Formula  Space group  Theory  Remark  Result
InN  F-43m, #216  DFT-r2SCAN  -  total magnetic moment per formula unit 0.00 μB
LaIr2B2  P4/nmm, #129  DFT-r2SCAN  -  net magnetic moment per formula unit 0.00 μB
MnNi2Ge2  Cmcm  DFT-PBE  another spin order may be lower  magnetic moment 3.69 μB per formula unit
ErRhIn  P-62m  DFT-r2SCAN  4f moments left out  net moment 0.00 μB/formula unit
Cu3V4O12  Im-3  r2SCAN+U  -  net moment 1.00 μB per formula unit
C15 LaRh2  Fd-3m  vdW-DF-cx  -  magnetic moment per formula unit 0.00 μB
Zn3InPSe3  R3m, #160  r2SCAN+rVV10  -  magnetic moment per formula unit 0.00 μB
Sc5Sb4Se  Immm, #71  DFT-r2SCAN  -  total spin moment 0.00 μB/formula unit
Cs3Au3As2  Cmce, #64  DFT-r2SCAN  -  magnetic moment per formula unit 0.00 μB
Ba3SnO5  C2  DFT-r2SCAN  -  total magnetic moment 0.00 μB per formula unit
Fe2PtPd2Ni3  Pmm2  DFT (LDA)  another spin order may be lower  total magnetic moment per formula unit 9.23 μB
MnHfF6  R-3, #148  DFT-r2SCAN  other calculations of this phase find no net moment  magnetic moment 5.00 μB/formula unit
Cu3Sn2O5  P2_1/c, #14  r2SCAN+rVV10  -  net moment per formula unit 0.00 μB
Fe6IrO12  R-3, #148  DFT-r2SCAN  -  net moment 0.00 μB/formula unit
Nb6PtCu  Pm-3, #200  DFT-r2SCAN  -  magnetic moment per formula unit 0.00 μB
LiFe3Cl9  Cc, #9  r2SCAN+U+rVV10  -  magnetic moment 0.00 μB per formula unit
Fe3Ni  Cmmm, #65  DFT (LDA)  -  magnetic moment 7.51 μB per formula unit
U2PdC2  I4/mmm, #139  DFT-r2SCAN  -  net moment 3.46 μB per formula unit
TiNb3CuGe  C2, #5  DFT-PBEsol  -  net moment 0.00 μB per formula unit
AlB2  R-3m  DFT-r2SCAN  -  magnetic moment 0.00 μB per formula unit
In2TeS2  R-3m, #166  DFT-r2SCAN  -  total spin moment per formula unit 0.00 μB
Tl2Pd3AuSe6  P-3m1, #164  r2SCAN+rVV10  -  magnetic moment 0.00 μB/formula unit
LiTeI  P4_1, #76  r2SCAN+rVV10  -  magnetic moment per formula unit 0.00 μB
CoPd8  I4/mmm, #139  DFT (LDA)  -  net magnetic moment 4.52 μB per formula unit